Computed values

monoclinic TmHoRb2S4 [P2/m, No. 10] by r2SCAN+rVV10 => hole mass (along b) 0.62 m_e, hole mass (along a) 0.62 m_e, hole mass (normal to the ab plane) 4.5 m_e
rhombohedral ordered In0.5Al0.5As [R3m, No. 160], H interstitial defect (H_i) by HSE06 => transition level above valence band (+1/-1) 0.62 eV, transition level below conduction band (+1/-1) 0.76 eV